Simulation summary

r²SCAN+rVV10 predicts that K₂Ce₂NpS₆ (space group C2/m, no. 12) has a mean electron mass of 22.00 m_e.

HSE06 hybrid DFT predicts that the (100) Ti₅In₂Sn surface (space group I4/mmm, no. 139) (10.3 Å film) has a work function of 4.22 eV.

r2SCAN meta-GGA predicts that NiPt₅Al₂ (space group Pbam, no. 55) has a states at the Fermi level of 0.45 per eV per atom.

r2SCAN meta-GGA predicts that rhombohedral Ba₂BiSbO₆ has a strongest infrared line of 511 cm-1, a strongest infrared line's intensity of 3080 km/mol, a total infrared intensity of 10739 km/mol and a highest polar longitudinal frequency of 649 cm-1.